Computed values

Within r2SCAN meta-GGA, Ba1 K1 O6 Sc1 W1 (P3m1, No. 156) is found to have a volume of the conventional unit cell of 418.5 Å³ and a number of formula units Z of 3. Tl3NpBr6 (P21/c) was studied in r2SCAN+U, where its unit cell volume equals 747.8 Å³ and its number of formula units Z equals 2. Within AM05, cubic CdF2 is found to have a volume of the conventional unit cell of 159.7 Å³, a number of atoms in the cell of 12 and a volume per atom of 13.31 Å³. S2 Sn1 Zn1 (P-3m1, No. 164) was studied in GGA-PBEsol, where its unit-cell volume (Z = 1) equals 78.83 Å³.